Simulation summary

Task: estimate the r²SCAN+rVV10 result for hexagonal Sr4RhCuZn2 intermetallic (space group P-6m2).
Answer: nearest neighbours (Cu–Zn) 2.50 Å, nearest neighbours (Rh–Zn) 2.50 Å, nearest neighbours (Sr–Rh) 3.20 Å and nearest neighbours (Sr–Cu) 3.24 Å

Task: estimate the HSEsol result for Zn8Ge8Sb15S (space group C2).
Answer: formation energy -0.04 eV per atom